DFT results

## Sr2InNbO6 (P21/c), free holes
HSE06 + spin-orbit coupling results
Seebeck coefficient S at T = 900 K and doping concentration 1e+18 cm⁻³: 879 μV K⁻¹
Seebeck coefficient S at T = 900 K and doping concentration 1e+19 cm⁻³: 681 μV K⁻¹
Seebeck coefficient S at T = 900 K and doping concentration 1e+20 cm⁻³: 483 μV K⁻¹
Seebeck coefficient S at T = 900 K and doping concentration 1e+21 cm⁻³: 286 μV K⁻¹

## Hf4Nb2Sn3C3 (C2/c), 119Sn Mössbauer effect
DFT-r2SCAN results
mean isomer shift δ with respect to CaSnO3 or SnO2: 1.97 mm/s

## Fm-3m ZrN(100) on Fm-3m LaTe(100)
r²SCAN+rVV10 results
work of separation: 1.23 J/m²
shortest film–substrate distance: 2.77 Å
interfacial contact potential: -0.702 eV

## Zr2ON2 (P1)
r²SCAN shifted to the HSE06 gap results
n(589 nm) at 49° from the a axis: 2.67
refractive index n for 589 nm light polarised nearly normal to the b–c plane: 2.71
refractive index at 589 nm in a direction 33° from the b axis: 2.72

## MgMnTi2O6 (R3)
r²SCAN+U+rVV10 results
max. atomic moment: 4.13 Bohr magnetons
saturation magnetisation μ_0M_s: 0.00 T
FM stabilisation energy against the most favourable competing order: -3 meV per magnetic atom

## SrAg4P2 (R-3m)
DFT-r2SCAN results
solar absorptance of an opaque sample: 59 %
T_vis of a 10 nm film: 25 %
bandwidth of hyperbolic dispersion: 0.00 eV
mean imaginary part of the interband dielectric function from 800 to 2500 nm: 4.8

## Y2ScGaN (P4/mmm)
DFT-r2SCAN results
Ga-site V_zz: -2.96 ×10²¹ V/m²
asymmetry parameter of the electric field gradient at Ga: 0.00
unsigned quadrupole coupling constant (QCC) of Ga: 12.2 MHz
frequency of the uppermost Ga NQR line: 6.12 MHz
N-site V_zz: 0.09 ×10²¹ V/m²
asymmetry parameter of the electric field gradient at N: 0.00

## Nb3Mn3C (I41md)
DFT-r2SCAN results
Nb 4d PDOS at E_F (states/eV/Nb atom): 0.49
Mn 3d PDOS at E_F (states/eV/Mn atom): 0.35
C 2p PDOS at E_F (states/eV/C atom): 0.084